{"compound": "glassy 78.8SiO2·21.2Y2O3", "method": "r2SCAN", "remark": "a learned potential made the glass", "ΔE_form [eV atom⁻¹]": -3.203}